Calculated properties

Q: What does revPBE give for hedenbergite (CaFeSi2O6)?
A: The elastic constant C33 is 141 GPa, the elastic constant C44 is 48.5 GPa and the elastic constant C66 is 53.0 GPa.

Q: What does r2SCAN+rVV10 give for a random alloy of Ge0.75V0.25S [Pnma] (remark: The cell didn't keep the structure that is given, since its atoms moved up to 1.7 Å from their sites and it was strained by 5%, so its values are those of a distorted form)?
A: The mean sizes of spin moments in atomic spheres (V) is 2.09 μB.

Q: What does r²SCAN give for CaIn2SiO6 [#9] (at 2 GPa)?
A: The lattice constant a is 10.73 Å, the lattice constant b is 9.043 Å, the lattice constant c is 5.555 Å, the density is 5.103 g/cm³, the mean distance to the nearest neighbour is 1.893 Å and the shortest distance from O to its first shell of neighbours is 1.614 Å.

Q: What does r2SCAN+rVV10 give for RaSrAs6 [Cm]?
A: The reflectance (450 nm) is 38 %, the reflectance (550 nm) is 40 %, the reflectance (633 nm) is 36 % and the reflectance (650 nm) is 36 %.

Task: estimate the r²SCAN result for SrIn2Ga [#38].
Answer: volume 26.6 Å³/atom

Q: What does r2SCAN+rVV10 with HSE06 band edges give for R-3c Cr2O3(01-12) on R-3c Al2O3(01-12), fit 2?
A: The valence offset (film less substrate) is 1.16 eV and the conduction offset (film less substrate) is -2.50 eV.

Q: What does HSE06 give for VSiF6 [#148]?
A: The calculated least direct gap is 5.06 eV.

Task: estimate the r²SCAN result for CsRbLi2S2 [P4mm].
Answer: lowest optical phonon at the zone centre (negative if imaginary) 65.39 cm⁻¹, mean electronic relative permittivity 3.678, long-wavelength refractive index (mean over directions) 1.918 and birefringence (extraordinary less ordinary index) -0.037

Task: estimate the optPBE-vdW result for a sheet of CrPO5 [#85] (2 layers).
Answer: cleavage energy 0.44 J/m2

Task: estimate the r²SCAN result for eta-Mn3N2 [#139].
Answer: elastic constant (C11) 285 GPa, elastic constant (C12) 47.9 GPa, elastic constant (C13) 56.5 GPa, elastic constant (C33) 361 GPa, elastic constant (C44) 70.2 GPa and elastic constant (C66) 86.0 GPa

Q: What does r2SCAN+rVV10 give for Ta2Nb3Pd [#65]?
A: The formation energy is -0.08 eV/atom.

Q: What does r²SCAN give for Ca3Ru2Zn9 [#71]?
A: The mean Bader basin volume (Ca) is 13.7 Å³, the mean Bader basin volume (Ru) is 21.0 Å³ and the mean Bader basin volume (Zn) is 18.6 Å³.

Task: estimate the r²SCAN result for BaNi2Bi2 [#139].
Answer: quadrupole coupling size (Bi) 429 MHz and highest NQR line (Bi) 71.4 MHz

Task: estimate the r²SCAN result for Ti4Ni4Ge7 [#139].
Answer: permittivity at 633 nm (ε1) 3.1 and permittivity at 633 nm (ε2) 17

Q: What does r²SCAN give for Sr2BiPdO6 [P21/c]?
A: The absorption of a small sphere in water (400 to 700 nm) is 18 μm²/μm³ and the absorption of a small sphere in water (700 to 1350 nm) is 7.8 μm²/μm³.

Task: estimate the r²SCAN result for BiMn3O6 [#2].
Answer: formation energy -1.85 eV/atom

Q: What does r²SCAN give for Sr-åkermanite (Sr2MgSi2O7) (remark: signs depend on the cell's orientation)?
A: The Pockels coefficient (r41) is 0.20 pm/V and the Pockels coefficient (r63) is 0.07 pm/V.

Task: estimate the r²SCAN result for In2Ti2O7 [#12].
Answer: rms displacement at 298 K (In, a) 0.070 Å, rms displacement at 298 K (In, b) 0.075 Å, rms displacement at 298 K (In, c) 0.081 Å, rms displacement at 298 K (Ti, a) 0.071 Å, rms displacement at 298 K (Ti, b) 0.080 Å and rms displacement at 298 K (Ti, c) 0.070 Å

Q: What does HSE06 give for RaEuCuFeO5 [P4mm]?
A: The calculated band gap is 2.62 eV.

Task: estimate the r²SCAN result for Sc3CuAl3 [Imm2].
Answer: mean Bader charge (Sc) 1.36 e, mean Bader charge (Cu) -1.81 e and mean Bader charge (Al) -0.76 e

Q: What does PBEsol give for MgRuO4 [Pnc2] (-0.8% biaxial strain in the (001) plane)?
A: The lowest optical phonon at the zone centre (negative if imaginary) is 161.0 cm⁻¹.

Q: What does r2SCAN+rVV10 give for Fm-3m Ag(100) on Cmcm CrB(010), fit 2?
A: The work of separation is 2.49 J/m², the shortest distance across is 2.56 Å and the contact potential is 0.0598 eV.

Task: estimate the r2SCAN+SOC result for TaRh5 [P-62m].
Answer: volume 14.3 Å³/atom

Q: What does r2SCAN+rVV10 give for Mg2Ga2Se2S3 [P-3m1] (at 300 K)?
A: The lattice thermal conductivity is 7.7 W/(m K), the isotopically pure lattice thermal conductivity is 8.0 W/(m K), the lattice thermal conductivity in 100 nm grains is 5.0 W/(m K), the lattice thermal diffusivity is 4.4 mm²/s, the isochoric heat capacity is 1.77 MJ/(m³ K) and the heat capacity weighted anharmonic linewidth percent of frequency is 1.8.

Q: What does r²SCAN give for Ca2Ag3InAl4 [P-4m2]?
A: The electrons per atom (filled shells, Ag 4d) is 9.7, the band centre from the Fermi level (filled shells, Ag 4d) is -5.59 eV, the electrons per atom (filled shells, In 5s) is 1.1, the band centre from the Fermi level (filled shells, In 5s) is -6.28 eV, the electrons per atom (filled shells, In 5p) is 2.5 and the band centre from the Fermi level (filled shells, In 5p) is -3.22 eV.

Q: What does HSE06 + SOC give for WP2 [#36]?
A: The undoped Seebeck coefficient (300 K) is 3 μV/K, the undoped Seebeck coefficient (600 K) is 3 μV/K and the undoped Seebeck coefficient (900 K) is 1 μV/K.

Q: What does r²SCAN give for TaNiAs [#62]?
A: The volume is 14.0 Å³/atom.

Q: What does r²SCAN give for W5Cu [#65] (on the lattice of W5Ag)?
A: The mean distance to the nearest neighbour is 2.733 Å and the mean distance from the Cu site to its 14 nearest neighbours is 2.945 Å.

Task: estimate the r2SCAN+rVV10 result for 2H-NbS2.
Answer: magnetic moment 0.00 μB/atom

Task: estimate the HSE06 result for Al5N3As2 [C2].
Answer: calculated band gap 1.71 eV

Q: What does AM05 give for Ti3VO8 [#21]?
A: The magnetic moment is 0.08 μB/atom.

Task: estimate the r²SCAN result for Na2LaCeSn2 [#187].
Answer: cohesive energy 3.38 eV/atom, density 5.16 g/cm³ and formation energy with spin-orbit coupling -0.615 eV/atom